Calculated properties

We ran r²SCAN on orthorhombic Dy2PdGeO6 (Imma, #74) and found that its theoretical density is 8.05 g cm⁻³ and its formation energy with respect to competing phases is 89 meV atom⁻¹.

We ran r2SCAN+rVV10 on trigonal InAs4Te7 (P-3m1, #164) and found that its theoretical density is 6.39 g cm⁻³, its formation energy with respect to competing phases is 53 meV atom⁻¹, its crystal binding energy relative to isolated atoms is 2.74 eV per atom and its D(EF) is 0.26 per eV per atom.

When Fe2CoSi (Cmcm) is calculated with GGA-PBEsol, the theoretical density is 7.78 g cm⁻³, the formation energy with respect to competing phases is 95 meV atom⁻¹ and the D(EF) is 1.11 per eV per atom.

Experiment gives Sr4In2N (I41/amd) a density of 4.69 g/cm³ (tetragonal, calculated from X-ray cell). We ran r²SCAN on tetragonal Sr4In2N (I4_1/amd, #141) and found that its theoretical density is 4.69 g cm⁻³, its formation energy with respect to competing phases is -23 meV atom⁻¹, its crystal binding energy relative to isolated atoms is 3.04 eV per atom and its D(EF) is 0.42 per eV per atom.

We ran a learned potential on amorphous Al74Si19Ti7 oxide and found that its mass per unit volume is 2.838 g cm⁻³, its atomic number density ρ0 is 82.125 atoms/nm³ and its mean cation coordination number is 4.442.

Experiment gives MgSe (Fm-3m) a density of 4.21 g/cm³ (rock salt). Experiment gives MgSe (phase not stated) a cohesive energy of 662 kJ/mol (heats of formation). When rock-salt MgSe (Fm-3m) is calculated with r²SCAN, the theoretical density is 4.18 g cm⁻³, the formation energy with respect to competing phases is 11 meV atom⁻¹ and the crystal binding energy relative to isolated atoms is 3.58 eV per atom.

In experiments on Bi2Te3 (R-3m), the cohesive energy is 2.34 eV per atom (heats of formation). In experiments on Bi2Te3 (tellurobismuthite, Bi2Te2S type, R-3m), the density is 7.862 g/cm³ (298 K, X-ray diffraction). When monoclinic Bi2Te3 (C2/m, #12) is calculated with r2SCAN+rVV10, the theoretical density is 7.64 g cm⁻³, the formation energy with respect to competing phases is 68 meV atom⁻¹ and the crystal binding energy relative to isolated atoms is 2.70 eV per atom.

When monoclinic GeV2O7 (P2_1/c, #14) is calculated with r2SCAN+rVV10, the theoretical density is 3.25 g cm⁻³, the formation energy with respect to competing phases is 42 meV atom⁻¹ and the crystal binding energy relative to isolated atoms is 5.67 eV per atom.

When tetragonal AcPtGe3 (I4mm, #107) is calculated with r2SCAN+rVV10, the theoretical density is 10.20 g cm⁻³, the formation energy with respect to competing phases is -22 meV atom⁻¹, the crystal binding energy relative to isolated atoms is 5.24 eV per atom and the D(EF) is 0.24 per eV per atom.

When monoclinic NaBe4As2P (C2/m, #12) is calculated with HSE, the theoretical density is 3.256 g cm⁻³, the ⟨dNN⟩ is 2.298 Å, the a-axis lattice constant is 6.430 Å, the b is 3.712 Å, the unit-cell edge length c is 10.47 Å and the β (conventional cell) is 101.8 deg.

We ran r²SCAN on orthorhombic AgCu4PtSn2 (Pmm2, #25) and found that its theoretical density is 10.82 g cm⁻³, its ⟨dNN⟩ is 2.696 Å, its a-axis lattice constant is 4.429 Å, its b is 5.668 Å, its unit-cell edge length c is 4.858 Å and its ⟨d⟩ from the Pt site to its 12 NNs is 2.776 Å.

We ran GGA-PBEsol on tetragonal NiZnAl10Ge2 (I4mm, #107) and found that its theoretical density is 4.04 g cm⁻³, its formation energy with respect to competing phases is 67 meV atom⁻¹ and its D(EF) is 0.35 per eV per atom.